cotunnite HfO2 (Pnma); DFT (r2SCAN); total magnetic moment: 0.00 μB/formula unit